DFT results

Q: What does r2SCAN+SOC give for the (010) surface plane of Sr2YSbO6 (P2_1/c) (8.8 Å film)?
A: The surface ionisation energy is 5.90 eV.

Q: What does r²SCAN give for BaSrGa4O8 (F-43m)?
A: The ρ is 5.770 g/cc, the mean nearest-neighbour distance is 2.090 Å, the cell parameter a is 8.993 Å, the mean interatomic distance between strontium and its 4 nearest neighbouring atoms is 2.295 Å and the mean interatomic distance between barium and its 4 nearest neighbouring atoms is 2.343 Å.

Task: estimate the HSE06 result for MnTaVO6 (P-31c).
Answer: calculated lowest direct bandgap 2.08 eV and calculated energy gap including spin-orbit interaction 2.06 eV

Task: estimate the r²SCAN result for VO2Te (C2/m).
Answer: MFA critical temperature Tc 287 K, Curie–Weiss temperature 287 K and spin-wave bandwidth 207 meV

Task: estimate the r2SCAN+rVV10 with HSE06 band edges result for Pnnm FeAs2(001) on Pnma Ca2GeO4(010), fit 2.
Answer: VBO (FeAs2 − Ca2GeO4) 2.92 eV and CBO (FeAs2 − Ca2GeO4) -1.21 eV

Task: estimate the PBEsol result for CaWO3 (P2_1/c).
Answer: mean W-site bond distance (CN = 3) 1.903 Å

Q: What does r2SCAN + SOC give for conduction electrons in TbCl2F (C2/c)?
A: The Seebeck coefficient at 300 K and a carrier concentration of 1e+18 cm⁻³ is -669 μV/K, the Seebeck coefficient at 300 K and a carrier concentration of 1e+19 cm⁻³ is -471 μV/K, the Seebeck coefficient at 300 K and a carrier concentration of 1e+20 cm⁻³ is -277 μV/K and the Seebeck coefficient at 300 K and a carrier concentration of 1e+21 cm⁻³ is -102 μV/K.

Task: estimate the PBEsol result for CdRhNiHg (F-43m).
Answer: lowest optical-branch frequency at the BZ center (negative for an imaginary mode) 136.4 cm^-1

Task: estimate the r2SCAN+rVV10 result for InAlNbTe5 (P-1).
Answer: calculated band gap Eg 0.00 eV

Task: estimate the r²SCAN result for FeNi3 (P63/mmc).
Answer: pressure derivative of the highest mode frequency 3.1 cm-1/GPa, mode Grüneisen parameter of the highest-frequency phonon 2.22, minimum mode Grüneisen parameter for frequencies at or above 50 cm-1 1.4 and bulk modulus (K) 212 GPa

Task: estimate the r2SCAN+rVV10 result for Cs2KMg2Br7 (I4/mmm).
Answer: calculated lowest direct bandgap 4.45 eV

Q: What does r2SCAN+rVV10 give for Y3ScTe6 (R-3)?
A: The energy above hull (E_hull) is 84 meV per atom, the cohesion energy is 4.77 eV per atom, the ρ is 5.18 g/cc and the formation enthalpy with spin-orbit coupling is -1.531 eV per atom.